Within r²SCAN, Pd₂Y₃ [R3̄] is found to have an energy above the convex hull of 13 meV atom⁻¹, a cohesive energy (E_coh) of 4.84 eV/atom, a N(E_F) of 1.03 per eV per atom, a bare electronic specific heat coefficient γ of 12.20 mJ/(mol K²) and a D_calc of 6.49 g/cm³.
Within r²SCAN, orthorhombic triiron boride (Fe3B) is found to have a vibrational contribution to the entropy at 50 K of 2.8 J/(mol K), a vibrational contribution to the entropy at 100 K of 18.0 J/(mol K), a vibrational contribution to the entropy at 200 K of 54.8 J/(mol K), a vibrational contribution to the entropy at 298 K of 85.2 J/(mol K), a vibrational contribution to the entropy at 600 K of 147.6 J/(mol K) and a vibrational contribution to the entropy at 1000 K of 197.2 J/(mol K).
Within r²SCAN, AlInPd₂Ba [P4/nmm] is found to have an energy above the convex hull of 80 meV atom⁻¹, a cohesive energy (E_coh) of 3.95 eV/atom, a N(E_F) of 0.53 per eV per atom, a bare electronic specific heat coefficient γ of 6.30 mJ/(mol K²) and a D_calc of 7.15 g/cm³.
Within r²SCAN, Au₄PdEu [R3m] is found to have an energy above the convex hull of 0.0 meV atom⁻¹, a cohesive energy (E_coh) of 3.88 eV/atom, a N(E_F) of 0.40 per eV per atom, a bare electronic specific heat coefficient γ of 5.70 mJ/(mol K²), a D_calc of 14.79 g/cm³ and a SOC-corrected formation energy of -0.551 eV/atom.
Within r²SCAN+rVV10, TlKBr₄ [Pnna] is found to have a vibrational contribution to the entropy at 50 K of 82.8 J/(mol K), a vibrational contribution to the entropy at 100 K of 159.0 J/(mol K), a vibrational contribution to the entropy at 200 K of 253.2 J/(mol K), a vibrational contribution to the entropy at 298 K of 310.8 J/(mol K), a vibrational contribution to the entropy at 600 K of 414.0 J/(mol K) and a vibrational contribution to the entropy at 1000 K of 490.2 J/(mol K).
Within r²SCAN, Er2SiO4Se [Pbcm] is found to have a vibrational contribution to the entropy at 50 K of 16.8 J/(mol K), a vibrational contribution to the entropy at 100 K of 53.6 J/(mol K), a vibrational contribution to the entropy at 200 K of 122.4 J/(mol K), a vibrational contribution to the entropy at 298 K of 176.8 J/(mol K), a vibrational contribution to the entropy at 600 K of 294.4 J/(mol K) and a vibrational contribution to the entropy at 1000 K of 390.4 J/(mol K).
MgCu9Sb2 [R-3m] was studied in r²SCAN, where its energy above the convex hull equals 142 meV atom⁻¹, its cohesive energy (E_coh) equals 3.43 eV/atom, its N(E_F) equals 0.25 per eV per atom, its bare electronic specific heat coefficient γ equals 7.1 mJ/(mol K²), its D_calc equals 7.95 g/cm³ and its SOC-corrected formation energy equals 0.059 eV/atom.
Within r²SCAN, AlCoFe₇Nb₃ [P3m1] is found to have an energy above the convex hull of 64 meV atom⁻¹, a cohesive energy (E_coh) of 5.11 eV/atom, a N(E_F) of 0.72 per eV per atom, a bare electronic specific heat coefficient γ of 20.3 mJ/(mol K²) and a D_calc of 7.83 g/cm³.
Zn2NiSeO6 [C2/c] was studied in r²SCAN+U, where its constant-volume heat capacity at 50 K equals 24 J/(mol K), its constant-volume heat capacity at 100 K equals 70 J/(mol K), its constant-volume heat capacity at 200 K equals 142 J/(mol K), its constant-volume heat capacity at 298 K equals 185 J/(mol K), its constant-volume heat capacity at 600 K equals 229 J/(mol K) and its constant-volume heat capacity at 1000 K equals 242 J/(mol K).
Within r²SCAN+rVV10, BiGeTe₃ [P2₁/m] is found to have an energy above the convex hull of 84 meV atom⁻¹, a cohesive energy (E_coh) of 2.93 eV/atom, a N(E_F) of 0.32 per eV per atom, a bare electronic specific heat coefficient γ of 3.75 mJ/(mol K²), a D_calc of 6.98 g/cm³ and a SOC-corrected formation energy of -0.067 eV/atom.
Within PBEsol+DMFT, CoIr₄Ta₃ [P4/mmm] (lattice parameters set to Ta₃Ir₄Al values) is found to have a γ_el of 50.952 mJ/(mol K²).
TiRu [R3̄m] was studied in PET-OMAD-S (machine-learned potential), where its mean linear expansion coefficient α at 300 K equals 7.693 ppm/°C, its mean Gruneisen parameter ⟨γ⟩ (300 K) equals 1.772, its C_p at 300 K equals 46.16 J/(mol K) and its entropy at 298.15 K equals 53.66 J/(mol K).